According to GGA-PBE, zinc metasilicate (space group C2/m, no. 12) has a cell volume V (Z = 4) of 196.4 Å³.
At the SevenNet-l3i5 (machine-learned potential) level, Ag2TiSc (space group Pmma, no. 51) (remark: doubtful: it relaxed to a cell whose proportions differ from the given one's by over 8%) shows a cell volume V of 151.9 Å³ and a number of atoms in the cell of 8.
According to r2SCAN+rVV10, ZrPt2Se4Te2 (space group P3m1) has a cell volume V (Z = 1) of 216.4 Å³.
At the GAM level, Pb4SnSeTe4 (space group C2/m, no. 12) shows a cell volume V of 738.9 Å³ and a number of formula units Z of 2.
At the r2SCAN+rVV10 level, C14H13NO2 (space group P-1, no. 2) shows a cell volume V (60 atoms) of 552.6 Å³.
At the r²SCAN level, InSb2O4Cl (space group P4/mmm) shows a cell volume V of 121.3 Å³ and a number of formula units Z of 1.
According to PET-OMat-S (machine-learned potential), Nb2W4C3N3 (space group P3m1) has a cell volume V of 129.6 Å³, a number of atoms in the cell of 12 and a volume per atom of 10.80 Å³.
According to r²SCAN, MoScB2 (space group Amm2, no. 38) has a cell volume V of 91.27 Å³ and a number of atoms in the cell of 8.
According to OFR2, ScAg2Sb (space group P4/mmm) has a cell volume V of 78.79 Å³, a number of atoms in the cell of 4 and a volume per atom of 19.70 Å³.
At the GGA-PBE level, Li3Si (space group C2/m, no. 12) shows a cell volume V of 232.5 Å³ and a number of atoms in the cell of 16.
According to r²SCAN, Y3Ni2Ga7 (space group Cmmm) has a cell volume V (Z = 2) of 438.0 Å³.
According to GGA-PBE, CuAl (space group R-3m, no. 166) has a cell volume V (hexagonal axes) of 82.78 Å³ and a number of atoms in the cell of 6.
At the PET-OMat-S (machine-learned potential) level, Ba2PdS (space group Imma) shows a cell volume V (32 atoms) of 1106 Å³ and a volume per atom of 34.57 Å³.
At the r²SCAN level, changchengite (IrBiS) shows a cell volume V of 236.8 Å³, a number of atoms in the cell of 12 and a volume per atom of 19.73 Å³.
At the PET-OMat-S (machine-learned potential) level, witherite (barium carbonate) (space group Pnma, no. 62) shows a cell volume V of 320.0 Å³ and a number of formula units Z of 4.
At the SevenNet-0 (machine-learned potential) level, AlVBi2O6 (space group P4/mmm, no. 123) shows a cell volume V of 117.8 Å³ and a number of atoms in the cell of 10.
At the r²SCAN level, ordered ZnSn0.5Si0.5N2 (space group Pmn21, no. 31) shows a cell volume V of 187.7 Å³ and a number of atoms in the cell of 16.
At the r²SCAN level, nickel trialuminide (space group Pmmm, no. 47) shows a cell volume V (Z = 1) of 54.97 Å³.
At the r²SCAN level, YHfNO2 (space group Pmma) shows a cell volume V (Z = 2) of 134.8 Å³.
At the r2SCAN+rVV10 level, Ca4Pt3Bi8 (space group P-4m2) shows a cell volume V of 406.8 Å³ and a number of formula units Z of 1.
According to HISS, ordered TaAs0.25P1.75 (space group P1, no. 1) has a cell volume V of 190.3 Å³ and a number of atoms in the cell of 12.
According to r²SCAN, AlCdAsS (space group R3m, no. 160) has a cell volume V (hexagonal axes, 12 atoms) of 286.2 Å³.
According to GGA-PBEsol, Au2Mo3V (space group P1, no. 1) has a cell volume V of 92.58 Å³ and a number of formula units Z of 1.
According to r²SCAN, ZrHf3BN3 (space group Pm-3m, no. 221) has a cell volume V (8 atoms) of 97.84 Å³ and a volume per atom of 12.23 Å³.
According to r2SCAN+rVV10, Au2BaAs4 (space group Fddd, no. 70) has a cell volume V (Z = 8) of 1396 Å³ and a volume per atom of 24.92 Å³.
At the GGA-PBEsol level, WTa2Ti (space group C2, no. 5) shows a cell volume V of 133.9 Å³ and a number of atoms in the cell of 8.
At the HSE06 level, MnLi2GeSe4 (space group I-42m, no. 121) shows a cell volume V (Z = 2) of 383.3 Å³.
At the r²SCAN level, Co3H2 (space group P-31c, no. 163) shows a cell volume V of 143.4 Å³ and a number of formula units Z of 4.
According to r²SCAN, Cs5HBr3F (space group Cm, no. 8) has a cell volume V of 819.9 Å³ and a number of formula units Z of 2.
At the HSE06+D3 level, NiAs-type manganese(II) telluride shows a cell volume V of 93.40 Å³, a number of formula units Z of 2 and a volume per atom of 23.35 Å³.
At the r2SCAN+SOC level, Zr3TiTa4Si4 (space group I4mm) shows a cell volume V of 426.2 Å³, a number of formula units Z of 2 and a volume per atom of 17.76 Å³.
At the GGA-PBEsol level, Co3Mn2Si (space group P63/mmc, no. 194) shows a cell volume V (Z = 2) of 136.1 Å³.